Computed values

## amorphous aluminum lanthanum oxide (Al₀.₇₇La₀.₂₃O₁.₅)
r²SCAN results
remark: a learned potential made the glass
ε_s: 12.860

## tin(IV) sulfide (space group Fd-3m, #227)
DD-r²SCANH results
computed band gap: 2.41 eV
measured: SnS2 (hexagonal, P-3m1): band gap = 2.22 eV (300 K)

## Sr₃Pt₂Si₄ (space group C2/m, #12)
r²SCAN results
strontium 4d density of states at the Fermi energy per eV per strontium atom: 0.23
platinum 5d density of states at the Fermi energy per eV per platinum atom: 0.17
silicon 3p density of states at the Fermi energy per eV per silicon atom: 0.24

## Sr2Ag3Au (space group Cm)
r²SCAN results
elastic modulus c46: 3.6 GPa

## MgHfCo₄ (space group F-43m, #216)
r²SCAN results
ΔH_f: -0.16 eV atom⁻¹

## Sc4Ni2PdZn (space group R-3m)
r²SCAN results
σ_abs/V for a small spherical nanoparticle in water at λ = 400–700 nm: 21 μm²/μm³
σ_abs/V for a small spherical nanoparticle in water at λ = 700–1350 nm: 11 μm²/μm³

## Sc₆Ag₅Sn, thin (001)-oriented layer, ~7 Å slab cut parallel to {110} of the cubic parent structure, with Cd occupying the outermost Ag sites
v2-sregTM results
work function φ: 4.10 eV

## BaAuGa₂ (space group Cmcm, #63), in the unit cell of BaCuGa₂
r²SCAN results
K_0: 75 GPa